TaFe2 (Fd-3m, No. 227); PBE; total magnetic moment per formula unit: 2.32 μB
MoRu2Co (P-6m2); WC (remark: another spin order may be lower); total magnetic moment per formula unit: 1.54 μB
LaFeNiAs2 (I-4m2, No. 119); r2SCAN; total magnetic moment per formula unit: 0.00 μB
CsYO2 (P63/mmc); HSE06; total magnetic moment per formula unit: 0.00 μB
Sr3PtZr2O9 (P21/c, No. 14); r2SCAN; total magnetic moment per formula unit: 0.00 μB
Zr2CTe (P63/mmc); LDA; total magnetic moment per formula unit: 0.00 μB
HeFeF3 (Pm-3m); r2SCAN+U; total magnetic moment per formula unit: 0.00 μB
BaInAlSi (Ibca, No. 73); r2SCAN; total magnetic moment per formula unit: 0.00 μB
Y5Co2Ir (I4/mcm, No. 140); r2SCAN; total magnetic moment per formula unit: 0.00 μB
MgCr2SnO6 (R3, No. 146); HSE06 (remark: another spin order may be lower); total magnetic moment per formula unit: 6.0 μB
HoAs (Fm-3m); PBE (remark: not the ground state); total magnetic moment per formula unit: 3.84 μB
Ac6RuI10 (P-1, No. 2); r2SCAN+rVV10; total magnetic moment per formula unit: 0.00 μB
SrNb2O4 (Pmmn, No. 59); r2SCAN; total magnetic moment per formula unit: 0.00 μB
Zr2Rh3Sn2 (R3m); r2SCAN; total magnetic moment per formula unit: 1.00 μB
Ba2Nd2Fe4O11 (Cmmm, No. 65); HSE06 (remark: 4f moments left out); total magnetic moment per formula unit: 0.00 μB
SiAs2O5 (Pbcm, No. 57); HSEsol; total magnetic moment per formula unit: 0.00 μB
YPt2Al3 (P6/mmm); PBE; total magnetic moment per formula unit: 0.00 μB
CoPt5 (P-62m); HSE06 (remark: doubtful: the run may have ended in a false, metastable or unconverged electronic or spin state; another spin order may be lower); total magnetic moment per formula unit: 4.47 μB
Sr4Se3 (R-3m, No. 166); r2SCAN+rVV10; total magnetic moment per formula unit: 0.00 μB
hafnium(II) chloride (R-3m, No. 166); HSE06+D3; total magnetic moment per formula unit: 0.00 μB
ReSi (P4/nmm); r2SCAN; total magnetic moment per formula unit: 0.00 μB
Ca3MnCuO5 (Imm2); AM05 (remark: another spin order may be lower); total magnetic moment per formula unit: 3.76 μB
TbSbO4 (P-1, No. 2); HSE06 (remark: 4f moments left out); total magnetic moment per formula unit: 0.00 μB
Na2LiAlF6 (I41/acd, No. 142); PBE0; total magnetic moment per formula unit: 0.00 μB